Computed values

monoclinic Na2UN3 (C2/m, no. 12); r2SCAN; ΔE(VB1–VB2) 0.17 eV
monoclinic C8H12Cl3N5Os (C2/c, no. 15); r²SCAN+rVV10; ΔE(VB1–VB2) 0.00 eV
trigonal Pa(SO4)2Br (P-3m1, no. 164); r2SCAN; ΔE(VB1–VB2) 0.00 eV
monoclinic RuAsSe (P21, no. 4); r2SCAN; ΔE(VB1–VB2) 0.21 eV
monoclinic C4H8N2O6U (C2/c, no. 15); r²SCAN+rVV10; ΔE(VB1–VB2) 0.03 eV
rhombohedral (NH4)4Rh(NO3)Cl6 (R32, no. 155); r²SCAN+rVV10; ΔE(VB1–VB2) 0.00 eV
monoclinic Rb2ZnPt2O6 (C2/m, no. 12); r2SCAN; ΔE(VB1–VB2) 0.00 eV
tetragonal NaLi2PSe4 (I-42m, no. 121); r2SCAN; ΔE(VB1–VB2) 0.06 eV
hexagonal BaIn2P2 (P63/mmc, no. 194); r²SCAN+rVV10; ΔE(VB1–VB2) 1.05 eV
monoclinic PrSBr (P21/c, no. 14); r²SCAN+rVV10; ΔE(VB1–VB2) 0.00 eV
triclinic C9H10ClF2NPd (P-1, no. 2); r²SCAN+rVV10; ΔE(VB1–VB2) 0.01 eV
triclinic C28H38Cl2Cu2N2P2PtS2 (P-1, no. 2); r²SCAN+rVV10; ΔE(VB1–VB2) 0.06 eV